Crystal; Space group; Functional; Vibrational Helmholtz free energy at 50 K [meV atom⁻¹]; Vibrational Helmholtz free energy at 100 K [meV atom⁻¹]; Vibrational Helmholtz free energy at 200 K [meV atom⁻¹]; Vibrational Helmholtz free energy at 298 K [meV atom⁻¹]; Vibrational Helmholtz free energy at 600 K [meV atom⁻¹]; Vibrational Helmholtz free energy at 1000 K [meV atom⁻¹]
2H-NbS2; P63/mmc; r²SCAN+rVV10; 47; 45; 33; 12; -91; -287
orthorhombic NdP₃O₉; C222₁; DFT (r2SCAN); 97; 95; 87; 72; -3; -153